Simulation summary

Crystal, Space group, Functional, Result
Ag2SiF6, C2/m, DFT (r2SCAN), G 5.8 GPa; Young's modulus 16.2 GPa; transverse contraction ratio 0.40; crystallographic density Dx 5.09 g/cm^3; bulk modulus of elasticity 24.1 GPa; universal elastic anisotropy (AU) 2.0
InAsTe3, P21/m, r2SCAN+rVV10, cutoff MFP giving half of the total lattice thermal conductivity at 300 K by the BTE with the r2SCAN meta-GGA 20.9 nm; four-phonon (4ph) share of scattering among the phonons responsible for heat transport at 300 K from the Peierls–Boltzmann equation in r2SCAN 7.0 %; relative increase in κph at T = 300 K with all elements monoisotopic (r²SCAN including dispersion forces) 0.19 %